crystal, space group, method, isochoric heat capacity CV at T = 50 K [J/(mol K)], isochoric heat capacity CV at T = 100 K [J/(mol K)], isochoric heat capacity CV at T = 200 K [J/(mol K)], isochoric heat capacity CV at T = 298 K [J/(mol K)], isochoric heat capacity CV at T = 600 K [J/(mol K)], isochoric heat capacity CV at T = 1000 K [J/(mol K)]
CaFeSn(PO4)3, R3c, r2SCAN+U, 49, 126, 232, 297, 389, 423